Simulation summary

rhombohedral LaAgO2 (space group R-3m, rhombohedral) by PBE+D3 → cell volume (hexagonal axes, Z = 3) 236.0 Å³
orthorhombic TiGeSi (space group Fdd2, orthorhombic) by PET-MAD-S 1.6 (machine-learned potential) → cell volume (Z = 8) 356.1 Å³